Computed values

monoclinic Co5H4O12V2 (space group C2/m) / r²SCAN+U / opposite-spin valence band edge below the VBM 0.09 eV / conduction band edge splitting ΔE_c between spin channels 0.00 eV
trigonal CoF6NiZn (space group P-31c) / r²SCAN+U / opposite-spin valence band edge below the VBM 0.72 eV / conduction band edge splitting ΔE_c between spin channels 0.01 eV
rhombohedral Ce3Rb4Se8U (space group R-3m) / r²SCAN+rVV10 / opposite-spin valence band edge below the VBM 2.08 eV / conduction band edge splitting ΔE_c between spin channels 0.25 eV
Rb4YNp3S8 (space group R-3m) / r²SCAN+rVV10 / opposite-spin valence band edge below the VBM 2.18 eV / conduction band edge splitting ΔE_c between spin channels 0.36 eV
cubic Ca3Cl12Cs4Pu (space group Im-3m) / r²SCAN+U / opposite-spin valence band edge below the VBM 4.88 eV / conduction band edge splitting ΔE_c between spin channels 0.08 eV
monoclinic F11Mn6O (space group C2) / r²SCAN+U / opposite-spin valence band edge below the VBM 0.70 eV / conduction band edge splitting ΔE_c between spin channels 2.88 eV
monoclinic CsF6FeIn (space group C2) / r²SCAN+U / opposite-spin valence band edge below the VBM 1.95 eV / conduction band edge splitting ΔE_c between spin channels 0.12 eV
BaPuTiO6 (space group P-31c) / r²SCAN+U / opposite-spin valence band edge below the VBM 0.78 eV / conduction band edge splitting ΔE_c between spin channels 0.77 eV
triclinic F6FeNb (space group P-1) / r²SCAN+U / opposite-spin valence band edge below the VBM 3.37 eV / conduction band edge splitting ΔE_c between spin channels 0.56 eV
monoclinic F4H2Np (space group P2/m) / r²SCAN+rVV10 / opposite-spin valence band edge below the VBM 2.75 eV / conduction band edge splitting ΔE_c between spin channels 1.04 eV
Rb3Pm3PaS8 (space group R-3m) / r²SCAN+rVV10 / opposite-spin valence band edge below the VBM 2.28 eV / conduction band edge splitting ΔE_c between spin channels 0.08 eV
monoclinic Ce2O2Se2V (space group C2/m) / r2SCAN / opposite-spin valence band edge below the VBM 1.90 eV / conduction band edge splitting ΔE_c between spin channels 0.08 eV